Formula & Space group & System & Theory & Remark & Result \\
\hline
Al$_{3}$P$_{2}$As & P$\bar{4}$m2 & neutral vacant Al site (site 4 of 4), 48-site supercell & LDA & doubtful & net spin magnetisation per cell 0.002 Bohr magnetons; maximum local spin moment 0.000 Bohr magnetons \\
RbKPdP2 & Cmcm & - & TASK & - & calculated energy difference ΔE$_{g}$ between the smallest direct and fundamental band gaps in TASK 0.10 eV \\
amorphous (HfO$_{2}$)$_{0.64}$(BaO)$_{0.36}$ & - & - & r2SCAN+rVV10 & a learned potential made the glass & mass density 7.695 g/cm³; modulus of elasticity in tension 89.048 GPa; average coordination number of the cations 6.480; mean bond length 2.367 Å; ΔE$_{form}$ -3.586 eV atom⁻¹ \\
Tl3CePu2S6 & C2/m & - & r2SCAN+rVV10 & - & energy above the convex hull 0.0 meV per atom; cohesive energy per atom 4.68 eV atom⁻¹; ρ 7.26 g/cm³; ΔE$_{f}$ with SOC -1.521 eV atom⁻¹ \\
CrSn$_{4}$Se$_{8}$ & R$\bar{3}$m & - & r2SCAN+rVV10 & - & calculated energy gap 0.00 eV \\
In$_{4}$PbS$_{3}$ & I4/mmm & - & HSE06 & - & volume 24.1 A^3/atom \\
HfSb2 & Pnnm & - & r2SCAN & - & D(E$_{F}$) 0.16 per eV per atom \\
Al$_{2}$Si$_{2}$O$_{7}$ & C2/c & p-type conduction & r2SCAN + spin-orbit coupling & - & absolute Seebeck coefficient S(T = 900 K) at doping level N = 1e+18 cm⁻³ 826 μV/K; absolute Seebeck coefficient S(T = 900 K) at doping level N = 1e+19 cm⁻³ 628 μV/K; absolute Seebeck coefficient S(T = 900 K) at doping level N = 1e+20 cm⁻³ 429 μV/K; absolute Seebeck coefficient S(T = 900 K) at doping level N = 1e+21 cm⁻³ 233 μV/K \\
amorphous (La$_{2}$O$_{3}$)$_{0.299}$(TiO$_{2}$)$_{0.364}$(GeO$_{2}$)$_{0.338}$ & - & - & r2SCAN with HSE06's shift & a learned potential made the glass & calculated optical band gap (Tauc) 4.872 eV; refractive index at 633 nm 2.029 \\
SiS$_{2}$ & I$\bar{4}$2d & temperature: 300 & r2SCAN & - & κ$_{ph}$ ∥ c (300 K, BTE, r2SCAN) 6.80 W/(m·K) \\
YSc$_{3}$Ag$_{2}$ & Pmc2$_{1}$ & - & r2SCAN & - & interband ε$_{2}$ at 0.5 eV 52; interband ε$_{2}$ at 0.75 eV 38; interband ε$_{2}$ at 1 eV 32; interband ε$_{2}$ at 1.25 eV 29; interband ε$_{2}$ at 1.5 eV 24; interband ε$_{2}$ at 2 eV 13 \\
CaMg$_{2}$CrN$_{4}$ & Pmn2$_{1}$ & at T = 600 K & r2SCAN & - & κ$_{ph}$ ∥ a 6.3 W/(m·K); κ$_{lat}$ (b axis) 3.9 W/(m·K); κ$_{L}$ along c 5.0 W/(m·K) \\
BeCd$_{3}$S$_{4}$ & I$\bar{4}$2m & - & AM05 & - & calculated energy gap 1.60 eV \\
NbB$_{2}$/BeTe(001) contact & - & - & r2SCAN with HSE06 band edges & this method failed a lab check: a barrier's change between two contacts on one III–V crystal; this method failed a lab check: a barrier's change between two nitrides or other such compounds on Si or Ge & electron Schottky barrier 1.82 eV; hole Schottky barrier 0.587 eV \\
CrRhSbO$_{6}$ & P4$_{2}$nm & - & r2SCAN+U & - & largest atom-resolved magnetic moment 2.30 Bohr magnetons; μ$_{0M}$ 0.24 T; energy gain of the FM state over the most stable alternative spin configuration 39 meV per magnetic atom \\
Sc7As2Te2 & Imm2 & (010) surface & r2SCAN+rVV10 & - & electron work function 3.92 eV \\
Au$_{2}$InSb & Pm & - & Eliashberg theory (on r2SCAN's linear response, with PBEsol's spin-orbit correction) & - & r2SCAN electronic specific heat coefficient γ, including any spin-orbit correction 6.61 mJ/(mol K²); anisotropic Eliashberg Tc with the r2SCAN functional (incl. SOC correction, if any) 3.1 K; λ 0.80; isotropic Eliashberg T$_{c}$ 2.9 K; superconducting gap variation across the Fermi surface (r2SCAN, SOC-corrected where applicable) 47 %; clean-limit London penetration depth (r2SCAN, with any spin-orbit correction) 37 nm \\
ZrNbSi & I4/mmm & - & r2SCAN & - & shear modulus 65.8 GPa; modulus of elasticity in tension 173 GPa; Poisson coefficient 0.32; ρ 6.48 g/cm³; bulk modulus of elasticity 156 GPa; universal anisotropy factor A$_{U}$ 5.5 \\
Ba3Y2F12 & P4/mbm & at 300 K & r2SCAN & - & κ$_{ph}$ ∥ a 1.0 W/(m·K); κ$_{lat}$ (b axis) 1.0 W/(m·K); κ$_{L}$ along c 1.2 W/(m·K) \\
BaZnAm$_{2}$O$_{5}$ & I4/mcm & - & r2SCAN & - & energy above the convex hull 31 meV per atom; cohesive energy per atom 5.24 eV atom⁻¹; ρ 9.78 g/cm³; ΔE$_{f}$ with SOC -2.798 eV atom⁻¹ \\
Ti$_{3}$NiPd$_{2}$ & Cmmm & - & r2SCAN & - & net spin moment 0.00 Bohr magnetons per atom \\
(21$\bar{3}$0)-oriented ThFe$_{4}$Co surface & P$\bar{6}$m2 & - & r2SCAN & - & surface energy γ 2.00 J/m2 \\
C$_{12}$H$_{14}$N$_{6}$Ni & P$\bar{1}$ & - & r2SCAN+rVV10 & - & E$_{form}$ -0.02 eV atom⁻¹ \\
hexagonal HfO9Si3Sr & #188 & electrons in the conduction band & HSE06 + spin-orbit coupling & - & largest ratio of power factor to scattering time at room temperature 2.9 ×10¹⁰ W/(m K² s); largest ratio of power factor to scattering time at 600 K 7.8 ×10¹⁰ W/(m K² s); largest ratio of power factor to scattering time at 900 K 14 ×10¹⁰ W/(m K² s) \\
Ti$_{5}$O & C2/c & neutral O self-interstitial, 36-site supercell, μ_Ti at the Ti-rich limit & PBEsol & - & formation enthalpy 0.32 eV \\
CrPd$_{6}$Zn & Pmmm & - & HISS & - & density of electronic states g(E) within roughly 0.4 eV on either side of the Fermi level 0.433 states/eV per atom; spin polarization ratio near the Fermi energy -33.04 %; maximum local spin moment 3.636 Bohr magnetons \\
Tl$_{2}$BaTe$_{2}$ & R$\bar{3}$m & - & r2SCAN+rVV10 & - & rate of change of the band gap with pressure -76.7 meV/GPa; calculated ∂E$_{g}$/∂(ln V) 1.90 eV; calculated direct-gap volume deformation potential a$_{V}$ -0.66 eV; bulk modulus of elasticity 24.8 GPa \\
Pb$_{2}$P$_{2}$O$_{7}$ & P$\bar{1}$ & - & r2SCAN shifted to the HSE06 gap + spin-orbit coupling & - & long-wavelength index of refraction 1.91; ion-clamped dielectric constant 3.65; refractive index at 589 nm 1.95; Δn(λ → ∞) 0.026; double refraction for 589 nm light 0.029; Abbe value 32 \\
YbPt & Pnma & - & r2SCAN & - & CIELAB lightness 77; a* 0.00; CIELAB b* 3; C*$_{ab}$ 3 \\
MgCrF$_{6}$ & R$\bar{3}$ & - & HSE06 & - & size of the largest magnetic moment inside any chromium atomic sphere 1.64 Bohr magnetons \\
SrSnSi$_{3}$O$_{9}$ & P$\bar{6}$c2 & H at an interstitial site, growth conditions giving the lowest defect formation energy & r2SCAN with HSE06 band edges & - & formation energy (E$_{F}$ = E$_{g}$/2) 0.82 eV \\
SrSn$_{3}$S$_{4}$ & Pm & - & Boltzmann equation in r2SCAN+rVV10 & - & average relative linewidth ⟨Γ/ω⟩ at room temperature from the r2SCAN phonon Boltzmann equation 8.61 % \\